DFT-r2SCAN run on C, diffusion of interstitial Mn, diamond-cubic, charge state +1 finished: migration barrier (in all three dimensions) = 2.13 eV